When a neutral O vacancy in Y2SiO4(CO3) (P-1) (site 2i at 0.48 0.35 0.12, O-rich) is calculated with r2SCAN meta-GGA, the formation energy is 4.92 eV.
We ran MACE-MPA-0+D3(BJ) (machine-learned potential) on a neutral Ca vacancy (V_Ca) (site 2 of 2) in Ca₄MgS₅ (Immm) (supercell size: 30 atoms, reference: pure elements) and found that its formation energy is 6.77 eV.
We ran r2SCAN meta-GGA on a neutral Zr vacancy (V_Zr) in NaZnZr₂F₁₁ (C2/m) (Zr-rich growth conditions) and found that its formation energy is 22.07 eV.
We ran r2SCAN meta-GGA on a neutral Al vacancy (V_Al) in 2H Cu₃Al martensite (Al-rich growth conditions) and found that its formation energy is 2.08 eV.
When a neutral Mg vacancy (V_Mg) in brucite (Mg(OH)₂) (Mg-rich growth conditions) is calculated with r2SCAN+rVV10, the formation energy is 9.44 eV.
When a neutral Ag vacancy (site 2 of 2) in LiAg2SbS4 (I-4) (32-atom cell, from the pure elements) is calculated with AM05 (remark: doubtful: it includes the strain energy of another functional's geometry), the formation energy is 1.11 eV.
When a neutral Zr vacancy (V_Zr) in Sc₂ZrN₂ (Immm) (Zr-rich growth conditions) is calculated with r2SCAN meta-GGA, the formation energy is 3.62 eV.
When a neutral Ni vacancy (V_Ni) in B2 MnNi (Pm3̄m) (Ni-rich growth conditions) is calculated with r2SCAN meta-GGA, the formation energy is 1.10 eV.